Computed values

| formula | space group | method | remark | bulk modulus [GPa] | lab value |
|---|---|---|---|---|---|
| Mo2GeB2 | #59 | r²SCAN | - | 213 | - |
| Ag2PbTe3 | #44 | GGA-PBEsol | - | 43 | - |
| copper chromium disulfide | #160 | r²SCAN | - | 101 | - |
| Sr2Pd4P3 | I-4m2 | r²SCAN | - | 105 | - |
| ZrPt2S5Se | #156 | rVV10 | - | 48 | - |
| CaTiSiO5 | C2/c | r2SCANh, Reuss's bound, as under hydrostatic pressure | - | 135 | bulk modulus = 131.4 GPa (titanite A2/a, isothermal, high-pressure A2/a phase, fit to data above 3.6 GPa, K' fixed at 4, high-pressure X-ray diffraction) |
| Ca4RhPt | #15 | r²SCAN | - | 41 | - |
| BaSrBi2O2S3 | Cm | MACE-MPA-0 (machine-learned potential) | - | 32 | - |
| IrRh4Cu2 | #44 | PET-OMAD-S (machine-learned potential) | - | 260 | - |
| MnCo6Al5 | Cmmm | r²SCAN | - | 178 | - |
| Sc2LiAgSe4 | #46 | PET-OMat-S (machine-learned potential) | - | 55 | - |
| Hf2SbAs | #160 | r²SCAN | - | 120 | - |
| Fr2AgAu5S4 | P-1 | PET-MAD-S 1.6 (machine-learned potential) | doubtful: it relaxed to a cell whose proportions differ from the given one's by over 8% | 11 | - |
| Hf3Pt2Ni | P21/m | SevenNet-l3i5 (machine-learned potential) | - | 150 | - |
| Mn2AsPO7 | Cm | r2SCAN+U | - | 110 | - |
| Mn3Ge5 | #118 | r²SCAN | - | 69 | - |
| Mo8BS16Br3 | #147 | r2SCAN+rVV10 | - | 43 | - |
| Y3AgAu2In3 | #189 | r²SCAN | - | 88 | - |
| Sn3Si7 | #119 | SevenNet-l3i5 (machine-learned potential) | - | 68 | - |
| scandium disilicate | #2 | r²SCAN | - | 101 | - |
| Mg4STeSe2 | #38 | LDA+SOC | - | 49 | - |
| LaPd6Pb | #123 | MACE-MPA-0 (machine-learned potential) | - | 118 | - |
| Fe4As2O9 | #150 | r2SCAN+U+rVV10 | - | 58 | - |
| LiU3O8 | Amm2 | r²SCAN | - | 171 | - |
| MgCdY6Al4 | P4/mmm | MACE-MPA-0 (machine-learned potential) | - | 55 | - |
| InGa2Al2P5 | #20 | SevenNet-l3i5 (machine-learned potential) | - | 71 | - |
| Hf4PdAl | #97 | r²SCAN | - | 128 | - |
| Ir2SnGe | #59 | r²SCAN | - | 186 | - |
| AgAsS | #62 | r²SCAN | - | 53 | - |
| CdSb2 | #14 | r2SCAN+rVV10 | - | 39 | - |
| potassium bromide | #221 | r2SCAN+rVV10 | - | 21 | bulk modulus = 17 GPa (CsCl structure, high-pressure phase, equation-of-state fit extrapolated to zero pressure, high-pressure X-ray diffraction) |
| CdSb2O6 | #162 | r²SCAN | - | 128 | - |